At the r2SCAN level, Ca2Rh3Si [R-3m] shows an energy above the convex hull of 0.0 meV per atom, an energy of cohesion of 4.93 eV/atom, a Fermi-level density of states of 0.43 per eV per atom, an unrenormalised electronic heat capacity coefficient of 6.12 mJ/(mol K²) and a calculated density of 6.76 g cm⁻³.
According to r2SCAN, VMn [Pm-3m, #221] has an energy above the convex hull of 0.0 meV per atom, an energy of cohesion of 4.17 eV/atom, a Fermi-level density of states of 0.62 per eV per atom, an unrenormalised electronic heat capacity coefficient of 2.94 mJ/(mol K²) and a calculated density of 6.68 g cm⁻³.
According to r2SCAN, Au6InAl3 [P21/m, #11] has an energy above the convex hull of 61 meV per atom, an energy of cohesion of 3.65 eV/atom, a Fermi-level density of states of 0.27 per eV per atom, an unrenormalised electronic heat capacity coefficient of 6.4 mJ/(mol K²), a calculated density of 12.39 g cm⁻³ and a heat of formation with spin-orbit effects included of -0.292 eV/atom.
At the r2SCAN level, Mg2NbRh3 [P-3m1, #164] shows an energy above the convex hull of 0.0 meV per atom, an energy of cohesion of 4.97 eV/atom, a Fermi-level density of states of 0.19 per eV per atom, an unrenormalised electronic heat capacity coefficient of 2.76 mJ/(mol K²) and a calculated density of 8.27 g cm⁻³.
According to r2SCAN, Ag2Ta3TeS6 [Amm2] has an energy above the convex hull of 0.0 meV per atom, an energy of cohesion of 5.07 eV/atom, a Fermi-level density of states of 0.28 per eV per atom, an unrenormalised electronic heat capacity coefficient of 8.0 mJ/(mol K²), a calculated density of 7.61 g cm⁻³ and a heat of formation with spin-orbit effects included of -0.928 eV/atom.
According to r2SCAN, Ca5Zn6 [Cmmm] has an energy above the convex hull of 13 meV per atom, an energy of cohesion of 2.01 eV/atom, a Fermi-level density of states of 0.78 per eV per atom, an unrenormalised electronic heat capacity coefficient of 20.2 mJ/(mol K²) and a calculated density of 3.59 g cm⁻³.
At the r2SCAN level, Cu2Ga2SeS3 [C2, #5] shows an entropy of lattice vibrations at 50 K of 27.2 J/(mol K), an entropy of lattice vibrations at 100 K of 82.4 J/(mol K), an entropy of lattice vibrations at 200 K of 178.4 J/(mol K), an entropy of lattice vibrations at 298 K of 248.0 J/(mol K), an entropy of lattice vibrations at 600 K of 380.0 J/(mol K) and an entropy of lattice vibrations at 1000 K of 480.8 J/(mol K).
According to PBEsol+DMFT, SrCoCuGe2 [I-4m2, #119] has a Sommerfeld parameter γ of 17.135 mJ/(mol K²).
According to r2SCAN, hexagonal Gd2O2S [P-3m1] has an entropy of lattice vibrations at 50 K of 9.0 J/(mol K), an entropy of lattice vibrations at 100 K of 34.5 J/(mol K), an entropy of lattice vibrations at 200 K of 85.0 J/(mol K), an entropy of lattice vibrations at 298 K of 125.0 J/(mol K), an entropy of lattice vibrations at 600 K of 205.5 J/(mol K) and an entropy of lattice vibrations at 1000 K of 267.5 J/(mol K).
At the r2SCAN level, LiCdZn2F8 [C2/m, #12] shows an energy above the convex hull of 34 meV per atom, an energy of cohesion of 3.47 eV/atom, a Fermi-level density of states of 0.34 per eV per atom, an unrenormalised electronic heat capacity coefficient of 9.7 mJ/(mol K²) and a calculated density of 4.66 g cm⁻³.
According to r2SCAN, Y2ZrCo [Pnma, #62] has an energy above the convex hull of 138 meV per atom, an energy of cohesion of 4.69 eV/atom, a Fermi-level density of states of 1.08 per eV per atom, an unrenormalised electronic heat capacity coefficient of 10.16 mJ/(mol K²) and a calculated density of 5.68 g cm⁻³.
At the PBEsol+DMFT level, HfVMo2N4 [P3m1, #156] ((0001) in-plane biaxial strain of +1%) shows a Sommerfeld parameter γ of 16.896 mJ/(mol K²).
At the r2SCAN level, Y3ONS2 [C2/m, #12] shows a constant-volume heat capacity (Cv, 50 K) of 25.9 J/(mol K), a constant-volume heat capacity (Cv, 100 K) of 74.2 J/(mol K), a constant-volume heat capacity (Cv, 200 K) of 127.4 J/(mol K), a constant-volume heat capacity (Cv, 298 K) of 148.4 J/(mol K), a constant-volume heat capacity (Cv, 600 K) of 167.3 J/(mol K) and a constant-volume heat capacity (Cv, 1000 K) of 171.5 J/(mol K).
According to r2SCAN, Pd4S [P-421c] has a mass-specific heat capacity at 300 K of 0.273 J/g·K and a molar electronic heat capacity Ce of 2.0 J/(mol K).
At the r2SCAN+rVV10 level, CsYbGaS3 [Cmcm] shows an energy above the convex hull of 72 meV per atom, an energy of cohesion of 4.17 eV/atom, a Fermi-level density of states of 0.55 per eV per atom, an unrenormalised electronic heat capacity coefficient of 7.68 mJ/(mol K²), a calculated density of 4.79 g cm⁻³ and a heat of formation with spin-orbit effects included of -1.617 eV/atom.
According to r2SCAN, Sr2Pt4AgGe3 [P-4m2, #115] has an energy above the convex hull of 40 meV per atom, an energy of cohesion of 4.83 eV/atom, a Fermi-level density of states of 0.45 per eV per atom, an unrenormalised electronic heat capacity coefficient of 10.6 mJ/(mol K²), a calculated density of 10.59 g cm⁻³ and a heat of formation with spin-orbit effects included of -0.717 eV/atom.
According to r2SCAN, Ca6GaSi2 [Immm, #71] has an energy above the convex hull of 77 meV per atom, an energy of cohesion of 3.16 eV/atom, a Fermi-level density of states of 0.51 per eV per atom, an unrenormalised electronic heat capacity coefficient of 10.80 mJ/(mol K²) and a calculated density of 2.33 g cm⁻³.
At the PBEsol level, CuAgGa2Se4 [I-4, #82] shows a mean linear expansion coefficient α at 300 K of 6.720 ×10⁻⁶ K⁻¹, a Grüneisen γ(300 K) of 0.767, a heat capacity Cp at 300 K of 190.64 J/(mol K) and a standard entropy at 298.15 K of 307.60 J/(mol K).
Experiment gives S (α, orthorhombic, Fddd) a heat capacity of 22.64 J/(mol K) (298 K). According to r2SCAN+rVV10, harmonic, at constant volume, S [P4/n] has a Cv (r2SCAN, harmonic, T = 298 K) of 21.6 J/(mol K).
At the r2SCAN level, Ba6IrAu3 [P21/c, #14] shows an energy above the convex hull of 14 meV per atom, an energy of cohesion of 3.51 eV/atom, a Fermi-level density of states of 0.57 per eV per atom, an unrenormalised electronic heat capacity coefficient of 13.4 mJ/(mol K²), a calculated density of 6.72 g cm⁻³ and a heat of formation with spin-orbit effects included of -0.529 eV/atom.
According to PBEsol+DMFT, TiPt2S3Se3 [P3m1] (-4.5% biaxial strain in the (0001) plane) has a Sommerfeld parameter γ of 2.133 mJ/(mol K²).
According to r2SCAN, Ca2ZnAsN [P21/m, #11] has an entropy of lattice vibrations at 50 K of 11.5 J/(mol K), an entropy of lattice vibrations at 100 K of 43.0 J/(mol K), an entropy of lattice vibrations at 200 K of 101.5 J/(mol K), an entropy of lattice vibrations at 298 K of 144.0 J/(mol K), an entropy of lattice vibrations at 600 K of 226.0 J/(mol K) and an entropy of lattice vibrations at 1000 K of 288.5 J/(mol K).
According to r2SCAN, B2 TiCo has an entropy of lattice vibrations at 50 K of 2.0 J/(mol K), an entropy of lattice vibrations at 100 K of 12.6 J/(mol K), an entropy of lattice vibrations at 200 K of 36.4 J/(mol K), an entropy of lattice vibrations at 298 K of 53.8 J/(mol K), an entropy of lattice vibrations at 600 K of 87.0 J/(mol K) and an entropy of lattice vibrations at 1000 K of 112.2 J/(mol K).
At the r2SCAN level, IrPd2In4 [I4/mmm, #139] shows an energy above the convex hull of 89 meV per atom, an energy of cohesion of 3.93 eV/atom, a Fermi-level density of states of 0.58 per eV per atom, an unrenormalised electronic heat capacity coefficient of 9.52 mJ/(mol K²), a calculated density of 10.69 g cm⁻³ and a heat of formation with spin-orbit effects included of -0.366 eV/atom.